Calculations on Mg4SnSb in #123 with revTPSS yield a formation enthalpy of -0.2 eV/atom.